Computed values

- MgNiP (space group P6̄m2, #187): r²SCAN unit-cell volume (Z = 1) 44.37 Å³
- SnSiO4 (space group C2): SevenNet-l3i5+D3(BJ) (machine-learned potential) unit cell volume 416.5 Å³, number of formula units Z 4, volume per atom 17.35 Å³
- hexachlorobenzene (space group P2₁/c, #14): rVV10 unit cell volume (24 atoms) 437.4 Å³, volume per atom 18.22 Å³
- LiSr3NbO6 (space group R-3c): GGA-PBEsol cell volume (hexagonal axes) 912.1 Å³, number of formula units Z 6, volume per atom 13.82 Å³
- Hf₂ZrCr₃N₆ (space group P6̄2m, #189): MS-B86bl unit cell volume 120.7 Å³, number of atoms in the cell 12, volume per atom 10.05 Å³
- LiSr2AgP2 (space group P-6m2): GGA-PBEsol volume of the conventional unit cell 132.9 Å³, number of formula units Z 1
- Sc₄YAlN₆ (space group Amm2, #38): TM cell volume 278.3 Å³, number of atoms in the cell 24
- LiBa₄Sb₃O₁₂ (space group Im3̄m, #229): r2SCAN+rVV10 volume of the conventional unit cell 554.4 Å³, number of atoms in the cell 40
- Ca₂LaGeN (space group P4/mbm, #127): r²SCAN unit cell volume 230.2 Å³, number of formula units Z 2
- RbLuCdSe₃ (space group Cmcm, #63): r2SCAN+rVV10 unit cell volume 687.6 Å³, number of formula units Z 4, volume per atom 28.65 Å³
- Li₂TeCl₆ (space group P3̄1m, #162): r2SCAN+rVV10 unit cell volume 198.1 Å³, number of atoms in the cell 9
- Y₂CAs (space group I4̄2d, #122): r²SCAN unit-cell volume 622.4 Å³, number of atoms in the cell 32, volume per atom 19.45 Å³
- NiGeAs (space group F-43m): GGA-PBEsol unit-cell volume 189.3 Å³, number of formula units Z 4
- Ba3AsO (space group Pm-3m): GGA-PBEsol volume of the conventional unit cell 143.0 Å³, number of formula units Z 1
- mercury telluride (space group P3₂21, #154): r2SCAN+rVV10 unit cell volume 185.0 Å³, number of atoms in the cell 6
- hafnium dinitride (space group I4/mcm, #140): r²SCAN unit cell volume 116.9 Å³, number of atoms in the cell 12, volume per atom 9.740 Å³